Calculated properties

r2SCAN+rVV10 gives AgGeTe2 (Pmn21) a mean interband ε2 from 800 to 2500 nm of 12. r²SCAN gives orthorhombic Zr2Ni5Ir (Pbam, orthorhombic) a mean interband ε2 from 800 to 2500 nm of 21. r2SCAN+rVV10 predicts that tetragonal La4SbTe7 (P-4m2, tetragonal) has a mean interband ε2 from 800 to 2500 nm of 3.2. r²SCAN gives trigonal TaMoGaC (P-3m1, trigonal) a mean interband ε2 from 800 to 2500 nm of 32. r²SCAN predicts that tetragonal LaCuP2 (P4/nmm, tetragonal) has a mean interband ε2 from 800 to 2500 nm of 14. r²SCAN gives monoclinic MgNi2In2 (P2_1/m, monoclinic) a mean interband ε2 from 800 to 2500 nm of 24. r²SCAN predicts that Y2NiSn3 (Cm) has a mean interband ε2 from 800 to 2500 nm of 40. r²SCAN predicts that orthorhombic Hf2Be2Tl (Cmmm, orthorhombic) has a mean interband ε2 from 800 to 2500 nm of 27. r²SCAN gives monoclinic Mg2Au5 (C2/c, monoclinic) a mean interband ε2 from 800 to 2500 nm of 55. r²SCAN gives orthorhombic TiPt2Al2 (Pmmn, orthorhombic) a mean interband ε2 from 800 to 2500 nm of 29. r²SCAN gives tetragonal CaIrSn (P4/nmm, tetragonal) a mean interband ε2 from 800 to 2500 nm of 14. r²SCAN gives monoclinic Pt3Ge2Si2 (C2/m, monoclinic) a mean interband ε2 from 800 to 2500 nm of 29. r²SCAN predicts that monoclinic Pt2SnGe2 (C2/m, monoclinic) has a mean interband ε2 from 800 to 2500 nm of 27. r²SCAN predicts that tetragonal Pd2PtGa (P4/mmm, tetragonal) has a mean interband ε2 from 800 to 2500 nm of 28. r²SCAN gives orthorhombic Pd5Te (Cmmm, orthorhombic) a mean interband ε2 from 800 to 2500 nm of 53. r2SCAN+rVV10 gives rhombohedral La8GeSb3Te4 (R-3m, rhombohedral) a mean interband ε2 from 800 to 2500 nm of 1.6.